Simulation summary

## Ga2S2Te (space group R-3m)
r²SCAN+D3(BJ) results
conventional cell volume (hexagonal axes): 321.6 Å³
number of formula units Z: 3